Simulation summary

Calculations on Ta2NbB6 (P6/mmm) with r²SCAN yield an electronic density of states at the Fermi level N(E_F) of 0.34 per eV per atom.